When a neutral Cr vacancy defect in cubic AgZnCr4Se8 (F-43m) (at the Cr-rich extreme) is calculated with r²SCAN, the formation energy E_f is 4.24 eV.